Calculated properties

| Compound | Space group | Method | Remark | Result |
|---|---|---|---|---|
| tetragonal GeV2O6 | P4_2/mnm | r²SCAN | - | cell volume 173.2 Å³; number of atoms in the cell 18 |
| Cs3Bi2Br9 | P-3m1 | r2SCAN+rVV10 | - | cell volume 528.8 Å³; number of atoms in the cell 14 |
| IrB | P4/nmm | PBEsol | - | cell volume 42.13 Å³; number of formula units Z 2 |
| LiCu3SiS4 | P-43m | r²SCAN | - | cell volume (9 atoms) 145.3 Å³ |
| Mg2BeAs2 | I-42d | r2SCAN+rVV10 | - | cell volume (Z = 4) 407.0 Å³; volume per atom 20.35 Å³ |
| α-germanium(II) telluride | R3m | revPBE | - | cell volume (hexagonal axes, Z = 3) 177.3 Å³ |
| tetragonal RuSi2 | I4/mcm | LDA | - | cell volume (12 atoms) 164.6 Å³ |
| RuPt5 | C2/m | BEEF-vdW | - | cell volume 186.9 Å³; number of formula units Z 2; volume per atom 15.57 Å³ |
| cubic perovskite calcium titanium trioxide | - | MACE-MPA-0 (machine-learned potential) | - | cell volume (Z = 1) 58.80 Å³; volume per atom 11.76 Å³ |
| cubic SrLa | Pm-3m | PET-MAD-S 1.6 (machine-learned potential) | - | cell volume 84.04 Å³; number of formula units Z 1; volume per atom 42.02 Å³ |
| cubic Mg2Sc | Fd-3m | SevenNet-l3i5 (machine-learned potential) | - | cell volume (Z = 8) 561.8 Å³ |
| tetragonal LaGdV2O6 | P4/mmm | PBE | not the ground state | cell volume 116.1 Å³; number of formula units Z 1; volume per atom 11.61 Å³ |
| Au2In3Al | Cmmm | PET-OMat-S (machine-learned potential) | - | cell volume 553.5 Å³; number of formula units Z 4 |
| rhombohedral GaP (gallium monophosphide) | R-3m | r²SCAN | - | cell volume (hexagonal axes) 244.1 Å³; number of atoms in the cell 12; volume per atom 20.34 Å³ |
| hexagonal V4AuSiC2 | P-6m2 | r²SCAN | - | cell volume 94.57 Å³; number of formula units Z 1 |
| triclinic Gd7Cu16MgO32 | P1 | r2SCAN+U | - | cell volume 614.9 Å³; number of atoms in the cell 56 |
| hexagonal KRh2In9 | P6/mmm | r²SCAN | - | cell volume 294.8 Å³; number of formula units Z 1 |
| orthorhombic GaAl3Sb2As2 | Pmm2 | PBEsol | - | cell volume 206.4 Å³; number of atoms in the cell 8 |
| rhombohedral ordered Sn0.25Si0.75 | R3m | SCAN | - | cell volume (hexagonal axes) 279.8 Å³; number of atoms in the cell 12 |
| orthorhombic Cs2Ag2TeS | Pmma | HSE06+D3 | - | cell volume (12 atoms) 352.4 Å³ |
| orthorhombic PtPd5Si3 | Amm2 | PBE | - | cell volume (Z = 2) 263.2 Å³ |
| Mg3ZnSe4 | P-43m | PBEsol | - | cell volume 201.5 Å³; number of formula units Z 1; volume per atom 25.19 Å³ |
| orthorhombic InTaO4 (indium orthotantalate) | P2_12_12 | MACE-MPA-0 (machine-learned potential) | - | cell volume (12 atoms) 150.9 Å³ |
| orthorhombic CdVAlO4 | Imma | HSE06 | - | cell volume 309.3 Å³; number of formula units Z 4; volume per atom 11.05 Å³ |
| hexagonal ZrIrBe | P-62m | r²SCAN | - | cell volume (9 atoms) 140.0 Å³; volume per atom 15.55 Å³ |
| Sn3PbSe2Te2 | Fmm2 | PET-OMat-S (machine-learned potential) | - | cell volume 1020 Å³; number of formula units Z 4 |
| Nb3WNi4Ge4 | Pm | r²SCAN | - | cell volume (Z = 1) 167.3 Å³ |
| Ba3WO6 | R-3 | PBEsol+U | - | cell volume (hexagonal axes, 60 atoms) 1085 Å³ |
| V12Cr2FeRu | I4/mmm | PBEsol | - | cell volume 396.7 Å³; number of atoms in the cell 32; volume per atom 12.40 Å³ |
| tetragonal Ag6Zn7 | I4/mmm | PBEsol | - | cell volume (Z = 2) 391.0 Å³; volume per atom 15.04 Å³ |
| orthorhombic SnTiO4 | Pmmm | rigid-ion Morse (force field) | - | cell volume 134.8 Å³; number of atoms in the cell 12 |
| monoclinic Sc3SbTe2 | C2/c | r2SCAN+rVV10 | - | cell volume 604.6 Å³; number of formula units Z 4 |